Simulation summary

PBEsol run on PbFCl-type BaFI finished: conventional cell volume = 168.0 Å³, number of formula units Z = 2
r2SCAN run on Cr4Mn2Al3C3 in C2/c finished: conventional cell volume (48 atoms) = 547.2 Å³
PET-OMat-S (machine-learned potential) run on Cu2CoSiTe4 in I-42m (remark: not the ground state) finished: conventional cell volume (Z = 2) = 420.9 Å³
r²SCAN+rVV10 run on Au3TaSe4 in P-43m finished: conventional cell volume (Z = 1) = 217.3 Å³
r²SCAN+rVV10 run on L12 LuAl3 in Pm-3m finished: conventional cell volume = 71.48 Å³, number of atoms in the cell = 4
vdW-DF-cx run on samarium oxyfluoride (SmOF) in P6_3mc finished: conventional cell volume (6 atoms) = 80.10 Å³
rev-vdW-DF2 run on titanium phosphide (TiP) in Fm-3m finished: conventional cell volume (Z = 4) = 122.8 Å³
r²SCAN+D3(BJ) run on Sc2GeAt2 in R-3m finished: conventional cell volume (hexagonal axes, Z = 3) = 445.6 Å³
HSEsol run on LaSeI in R-3m finished: conventional cell volume (hexagonal axes) = 678.4 Å³, number of formula units Z = 6
MACE-MPA-0 (machine-learned potential) run on ErScP2O8 in I-4m2 finished: conventional cell volume (24 atoms) = 276.0 Å³
r²SCAN+rVV10 run on Na2Sc6Hf3N6 in P63/mmc finished: conventional cell volume = 530.7 Å³, number of formula units Z = 2
rev-vdW-DF2 run on PdWS2Se2 in P-3m1 finished: conventional cell volume (Z = 1) = 116.6 Å³
PBE run on zincblende magnesium selenide finished: conventional cell volume (8 atoms) = 215.7 Å³
PBE run on Na5NpO6 in C2/m finished: conventional cell volume (Z = 2) = 323.0 Å³, volume per atom = 13.46 Å³
LDA run on Sc4As3Se in Pm-3m finished: conventional cell volume (Z = 1) = 152.9 Å³
PET-OMat-S (machine-learned potential) run on ordered Hf0.5Ti0.5S2 in Pc finished: conventional cell volume = 225.3 Å³, number of atoms in the cell = 12
r2SCAN run on Ru3Cu2Ag in P3m1 finished: conventional cell volume = 82.23 Å³, number of formula units Z = 1, volume per atom = 13.70 Å³
r2SCAN run on BaZnCdGa2 in Imm2 finished: conventional cell volume (10 atoms) = 235.5 Å³
PET-OMAD-S (machine-learned potential) run on TaIr3Al2 in P63/mmc finished: conventional cell volume = 176.8 Å³, number of atoms in the cell = 12
GFN1-xTB (tight binding) run on titanium dioxide (TiO2) in Pnma (remark: doubtful: it relaxed to a cell whose proportions differ from the given one's by over 8%) finished: conventional cell volume = 178.1 Å³, number of atoms in the cell = 12
HSE06 run on B2O3 in Fdd2 finished: conventional cell volume (Z = 8) = 528.8 Å³
PBE run on PtPdSi2 in P21/m finished: conventional cell volume (Z = 2) = 121.8 Å³, volume per atom = 15.22 Å³
HSE06 run on CuSi2P3 in Cc finished: conventional cell volume (24 atoms) = 430.6 Å³
rVV10 run on SbSeCl in C2/m finished: conventional cell volume (12 atoms) = 345.1 Å³
PBEsol run on CuAlNBr in R3m finished: conventional cell volume (hexagonal axes, 12 atoms) = 197.5 Å³
PBE run on SnCdSe2 in P3m1 finished: conventional cell volume (Z = 1) = 135.9 Å³
r2SCAN run on Sc2Co3Ge5 in C2/c finished: conventional cell volume = 600.8 Å³, number of atoms in the cell = 40
r2SCAN run on In3Se2S2 in C2/m finished: conventional cell volume = 336.2 Å³, number of atoms in the cell = 14
CHGNet 0.3.0+D3(BJ) (machine-learned potential) run on BaPtWO6 in P312 finished: conventional cell volume (Z = 1) = 140.3 Å³
r2SCAN run on Eu3Sn in Pm-3m finished: conventional cell volume = 128.2 Å³, number of atoms in the cell = 4
r²SCAN+U run on Li4AlCr3O8 in P2/m finished: conventional cell volume = 136.8 Å³, number of formula units Z = 1, volume per atom = 8.550 Å³
PBE run on BiRuLa2O6 in R3 finished: conventional cell volume (hexagonal axes, Z = 3) = 457.1 Å³, volume per atom = 15.24 Å³